DFT results

With r2SCAN, we obtain for Au2 O3(111) surface (space group Fdd2, #43) (terminated by O over Au, from the bulk band edges) a surface EA of 5.79 eV.

With PBE0@PBE, we obtain for a 2D form of 1T-HfSe2 (4 layers thick) a surface EA of 4.38 eV.

Calculations on ordered Sn0.875Ge0.125O2(010) surface (space group Immm, #71) (terminated by 4 O over Sn7GeO8, from the bulk band edges) with r2SCAN yield a surface EA of 6.28 eV.

Calculations on Gd5 O24 Y11(001) surface (space group P1, #1) (terminated by O over YO, O and Y2O, from the bulk band edges) with HSE06 yield a surface EA of 0.43 eV.